Crystal & Space group & Method & Result \\
\hline
Ag2SeO4 & Fddd & r²SCAN+rVV10 & volume of the unit cell (56 atoms) 777.8 Å³ \\
cubic perovskite SrGeO$_{3}$ & - & r²SCAN & cell volume V 55.15 Å³; number of formula units Z 1; volume per atom 11.03 Å³ \\
Hf1 O4 W1 & Cmmm & r²SCAN & cell volume V 144.5 Å³; number of atoms in the cell 12 \\
N2 Na1 Sb1 & R-3m & PET-OMAD-S (machine-learned potential) & cell volume (hexagonal axes, Z = 3) 151.4 Å³; volume per atom 12.62 Å³ \\
Au2 O12 S3 & I4$_{1}$/a & r²SCAN+rVV10 & unit-cell volume 1428 Å³; number of formula units Z 4 \\
Co3 Ge4 Ni4 & P3m1 & LDA & volume of the conventional unit cell 126.8 Å³; number of atoms in the cell 11; volume per atom 11.53 Å³ \\
Ca1 Li2 S1 Si1 Te3 & Cm & r²SCAN & volume of the unit cell 428.5 Å³; number of atoms in the cell 16 \\
Al4 In1 N6 Sc1 & Cm & PBEsol & conventional cell volume 280.8 Å³; number of formula units Z 2; volume per atom 11.70 Å³ \\
WC-type NbN & P-6m2 & rSCAN & cell volume 21.52 Å³; number of atoms in the cell 2 \\
Hg2 Te1 Tl2 & R-3m & optB86b-vdW & volume of the unit cell (hexagonal axes, Z = 3) 468.3 Å³ \\
BaSrTiSnO6 & P4mm & rigid-ion Morse (force field) & cell volume (10 atoms) 131.1 Å³ \\
SrSnSiO5 & C2/c & r²SCAN & unit cell volume 413.4 Å³; number of formula units Z 4; volume per atom 12.92 Å³ \\
C1 Ge3 Pb2 Si2 & Cm & LDA & conventional cell volume 343.4 Å³; number of atoms in the cell 16 \\
Bi3 K1 Mg2 Zn2 & R-3m & PET-MAD-S 1.6 (machine-learned potential) & conventional cell volume (hexagonal axes, 24 atoms) 723.4 Å³ \\
C7 Si6 Sn1 & R3m & GFN1-xTB (tight binding) & conventional cell volume (hexagonal axes, 42 atoms) 485.1 Å³ \\
Ba2 La1 Nb1 O6 & Fm-3m & TM & conventional cell volume (40 atoms) 655.5 Å³ \\
γ-MoC & P-6m2 & PBE & conventional cell volume 20.82 Å³; number of atoms in the cell 2 \\
MgSc2O & R-3m & vdW-DF & unit-cell volume (hexagonal axes, Z = 3) 214.7 Å³; volume per atom 17.89 Å³ \\
Sc4PtIn3 & P4/mmm & r²SCAN & unit cell volume 169.7 Å³; number of atoms in the cell 8; volume per atom 21.22 Å³ \\
tetragonal BaNi$_{2}$As$_{2}$ & I4/mmm & r²SCAN & unit cell volume (10 atoms) 201.0 Å³; volume per atom 20.10 Å³ \\
O3 Sb1 Y1 & R-3 & r²SCAN+U & unit cell volume (hexagonal axes, Z = 6) 569.7 Å³ \\
Ge2 Pb3 S3 Se2 & R3m & LDA & volume of the unit cell (hexagonal axes) 703.5 Å³; number of formula units Z 3 \\
Ba4 Cu1 O6 Zn1 & C2/m & HSE06 & unit cell volume (Z = 2) 415.6 Å³ \\
S1 Sb4 Se3 Te4 & P1 & PBEsol & volume of the unit cell (12 atoms) 346.6 Å³ \\
Au1 Nb8 & I4/mmm & PET-OMat-S (machine-learned potential) & unit cell volume 328.4 Å³; number of atoms in the cell 18 \\
Sr2PtSO6 & I4/m & MACE-MPA-0 (machine-learned potential) & cell volume V 254.5 Å³; number of atoms in the cell 20; volume per atom 12.73 Å³ \\
Br4 Cu5 F1 & I4/mmm & WC & volume of the conventional unit cell 366.8 Å³; number of formula units Z 2 \\
BaPb3S4 & P4/mmm & AM05 & volume of the unit cell (8 atoms) 223.4 Å³ \\
Hf1 Na2 Se3 & Fddd & r²SCAN+rVV10 & unit cell volume 2218 Å³; number of formula units Z 16 \\
Ce1 Ir3 & R-3m & PBEsol & unit cell volume (hexagonal axes) 628.9 Å³; number of atoms in the cell 36 \\
Al1 O6 Y3 & Cm & MACE-MPA-0 (machine-learned potential) & conventional cell volume 293.1 Å³; number of formula units Z 2 \\
Cl4 Cs1 K2 Rb1 & P2/m & AM05 & unit cell volume 289.0 Å³; number of formula units Z 1 \\